DFT results

compound  space group  functional  remark  bulk over shear modulus  longitudinal sound speed [km/s]  transverse sound speed [km/s]  mean sound speed [km/s]  Debye temperature [K]  minimum lattice thermal conductivity [W/(m K)]
La3Sc  #221  DFT (r2SCAN)  metallic, and in good metals electrons carry most of the heat  1.57  3.15  1.85  2.05  189  0.36
Zr2Te3  #148  r2SCAN+rVV10  metallic, and in good metals electrons carry most of the heat  1.52  4.04  2.40  2.65  259  0.53
cementite-type Cr3C  -  DFT (r2SCAN)  metallic, and in good metals electrons carry most of the heat  1.30  7.41  4.56  5.03  702  2.0
CaLaRu2Ge2  P4mm  DFT (r2SCAN)  metallic, and in good metals electrons carry most of the heat  1.74  4.42  2.52  2.80  300  0.68